Simulation summary

At the r2SCAN meta-GGA level, monoclinic strontium lead zirconium oxide (Sr$_2$PbZrO$_6$) [P2$_1$/c] shows a nearest neighbours (Zr–O) of 2.09 Å, a nearest neighbours (Pb–O) of 2.17 Å and a nearest neighbours (Sr–O) of 2.51 Å.

At the r2SCAN meta-GGA level, Ca4LaAg2 [P21/m] shows a nearest neighbours (Ca–Ag) of 3.04 Å and a nearest neighbours (La–Ag) of 3.22 Å.

At the r2SCAN meta-GGA level, rhombohedral intermetallic La$_8$Co$_3$ [R$\bar{3}$] shows a nearest neighbours (La–Co) of 2.72 Å.

According to r2SCAN meta-GGA, orthorhombic intermetallic Ti$_3$MoRh [Cmcm] has a nearest neighbours (Ti–Mo) of 2.63 Å and a nearest neighbours (Ti–Rh) of 2.64 Å.

At the r²SCAN+rVV10 level, monoclinic calcium tin chloride (CaSn$_5$Cl$_{12}$) [C2/m] shows a nearest neighbours (Ca–Cl) of 2.75 Å and a nearest neighbours (Sn–Cl) of 2.85 Å.

At the r2SCAN meta-GGA level, monoclinic YSeS [P2$_1$/c] shows a nearest neighbours (Se–Se) of 2.49 Å and a nearest neighbours (Y–S) of 2.77 Å.

At the r²SCAN+U level, triclinic NiP$_2$O$_7$ [P$\bar{1}$] shows a nearest neighbours (P–O) of 1.52 Å and a nearest neighbours (Ni–O) of 1.84 Å.

According to r²SCAN+rVV10, monoclinic cesium barium yttrium chloride (CsBa$_2$YCl$_8$) [P2/m] has a nearest neighbours (Y–Cl) of 2.66 Å, a nearest neighbours (Ba–Cl) of 3.04 Å and a nearest neighbours (Cs–Cl) of 3.35 Å.